Compound  Space group  Functional  Optical dielectric constant (real part, 633 nm)  Im(ε) at 633 nm
magnesium nickel boride Mg<sub>2</sub>Ni<sub>6</sub>B  Fm-3m  r2SCAN  -6.5  17
Zr<sub>3</sub>TiC<sub>2</sub>Se<sub>2</sub>  P3m1  r2SCAN  -0.16  10
EuNi2Ge2  I4/mmm  r2SCAN  -1.5  9.0
calcium hafnium tantalum nitride Ca<sub>3</sub>HfTa<sub>3</sub>N<sub>8</sub>  R-3m  r2SCAN  6.5  0.40
Ir-Sn compound Ir<sub>3</sub>Sn<sub>4</sub>  R-3m  r2SCAN  -1.3  14
CaRh2Zn2  P4/mbm  r2SCAN  -2.1  13
ordered Sr<sub>0.25</sub>Ca<sub>0.75</sub>Ag  P4/mmm  r2SCAN  -5.2  11
Ta-Ru compound Ta<sub>3</sub>Ru  P4/mmm  r2SCAN  -1.2  22
Y-Hf-Ir compound Y<sub>5</sub>HfIr<sub>6</sub>  Cmmm  r2SCAN  -7.5  11
La-Cu-Ag compound La<sub>5</sub>Cu<sub>4</sub>Ag  P4/mmm  r2SCAN  -2.4  14
thulium ruthenium silicide TmRuSi  Pnma  r2SCAN  4.1  18
yttrium scandium zirconium nitride YSc<sub>2</sub>Zr<sub>3</sub>N<sub>6</sub>  C2/m  r2SCAN  -4.2  1.0